Simulation summary

compound; symmetry; case; method; remark; result
La2Zn2Sn3; Cmcm; -; r2SCAN; -; "real part of the relative permittivity at 633 nm 3.0; imaginary part of the relative permittivity at 633 nm 25"
BeCdGe2P4; I-4; Vac_Be; r2SCAN with HSE06 band edges; further charges may be stable; "zero-phonon line (ZPL) for hole capture at q = -1 0.95 eV; E_rel (h⁺ capture at q = -1) 0.26 eV; free-to-bound emission peak (radiative hole capture, initial q = -1) 0.69 eV; luminescence band width at 300 K for capture of a hole by the defect with charge -1 0.28 eV"
(1 2 1)-oriented MnNi4 surface; I4/m; outermost layer MnNi4, subsurface MnNi4; r2SCAN; -; surface energy per unit area 2.01 J m⁻²
BaY2MgO5; Immm; electron transport; r2SCAN + spin-orbit coupling; -; "thermopower S with 1e+18 carriers/cm³ at 900 K -611 μV K⁻¹; thermopower S with 1e+19 carriers/cm³ at 900 K -414 μV K⁻¹; thermopower S with 1e+20 carriers/cm³ at 900 K -224 μV K⁻¹; thermopower S with 1e+21 carriers/cm³ at 900 K -86 μV K⁻¹"
GdNiAl4Ge2; R-3m; Si substituting for Ge, 1 in 8; r2SCAN; doubtful; spin polarization P close to the Fermi level 5.32 %
AgCuO2; C2/m; Vac_Ag, in equilibrium with the phases into which the crystal would decompose; r2SCAN with HSE06 band edges; -; "energy of formation for net charge 0 with the electron chemical potential at the VBM 1.48 eV; energy of formation for net charge -1 with the electron chemical potential at the VBM 1.57 eV"
KCeAuTe3; P21/m; -; HSE06; -; max. abs. magnetic moment per Ce atom (within atomic spheres) 0.89 Bohr magnetons
Hf2MoSn; P4/mmm; -; r2SCAN; -; (ρλ)_max (worst transport axis) 22.0 ×10⁻¹⁶ Ω m²
Ag2CdGeO3Se; Cm; -; PBEsol; -; bulk modulus B0 77 GPa
Ac2C2I; C2/c; -; r2SCAN+rVV10; -; electronic density of states N(EF) with SO coupling 0.33 per eV per atom
fluorite CaF2(110)/perovskite GdGaO3(001) heterojunction; -; -; r2SCAN+rVV10 with HSE06 band edges; 4f levels left out; "valence band offset (CaF2 relative to GdGaO3) -2.86 eV; conduction band offset (CaF2 relative to GdGaO3) 0.813 eV"
Ba4Au2O; P21/m; -; r2SCAN; elastically unstable; elastic stiffness C46 -3.7 GPa
boron subarsenide; R-3m; +1.5% shear strain between [0001] and [11-20]; LDA; -; "energy difference ΔE with respect to the unstrained lattice 1.141 meV per atom; stress in shear 2.726 GPa"
Ta2NiPd6; Fmmm; -; r2SCAN; -; "interband part of Im ε(ω) at a photon energy of 0.5 eV 71; interband part of Im ε(ω) at a photon energy of 0.75 eV 43; interband part of Im ε(ω) at a photon energy of 1 eV 40; interband part of Im ε(ω) at a photon energy of 1.25 eV 35; interband part of Im ε(ω) at a photon energy of 1.5 eV 34; interband part of Im ε(ω) at a photon energy of 2 eV 27"
LaAgZnAs2; P3m1; -; r2SCAN; -; "Pugh's ratio B/G 4.15; vl 3.81 km/s; sound velocity vT (shear mode) 1.63 km/s; mean sound velocity vm 1.84 km/s; ΘD 193 K; theoretical minimum κL 0.49 W m-1 K-1"
Rb2UBr4F2; C2/m; -; r2SCAN+U; -; "site-resolved magnetic moment (U) 1.59 Bohr magnetons; site-resolved magnetic moment (F) -0.04 Bohr magnetons"